Computed values

Calculations on tetragonal ordered CdTe0.2S0.8 (No. 119) (at T = 300 K) with r2SCAN+rVV10 yield a grain-interior phonon thermal conductivity parallel to a at 100 nm grain size of 2.8 W/m-K, a grain-interior phonon thermal conductivity parallel to b at 100 nm grain size of 2.8 W/m-K and a lattice thermal conductivity along the c axis within a single 100 nm grain of 1.3 W/m-K. With r²SCAN, we obtain for monoclinic VSbO4 (vanadium antimonate) (No. 14) (at T = 600 K) a grain-interior phonon thermal conductivity parallel to a at 100 nm grain size of 7.8 W/m-K, a grain-interior phonon thermal conductivity parallel to b at 100 nm grain size of 7.7 W/m-K and a lattice thermal conductivity along the c axis within a single 100 nm grain of 9.6 W/m-K.